Task: estimate the PET-OMat-S+D3(BJ) (machine-learned potential) result for CdSb-type zinc monoantimonide.
Answer: cell volume (Z = 8) 383.4 Å³

Task: estimate the GGA-PBEsol result for orthorhombic GaLa2Se (Cmcm).
Answer: cell volume (16 atoms) 440.3 Å³

Task: estimate the r²SCAN result for orthorhombic AuSi2P3 (Imm2).
Answer: unit-cell volume (Z = 2) 229.1 Å³ and volume per atom 19.10 Å³

Task: estimate the r²SCAN result for orthorhombic tin dioxide (Pbcn).
Answer: cell volume V (Z = 12) 432.4 Å³ and volume per atom 12.01 Å³

Q: What does GGA-PBEsol give for rhombohedral SnZnPb2S4 (R-3m)?
A: The volume of the unit cell (hexagonal axes) is 540.1 Å³ and the number of formula units Z is 3.

Q: What does r²SCAN give for hexagonal IrNaB (P63/mmc)?
A: The cell volume (6 atoms) is 97.74 Å³ and the volume per atom is 16.29 Å³.

Q: What does GGA-PBE give for tetragonal Cu2Y3 (P4/mbm)?
A: The unit cell volume (10 atoms) is 236.1 Å³ and the volume per atom is 23.61 Å³.

Q: What does PET-MAD-S 1.6 (machine-learned potential) give for Mo4AlGeC2 (Amm2)?
A: The conventional cell volume (16 atoms) is 214.0 Å³ and the volume per atom is 13.38 Å³.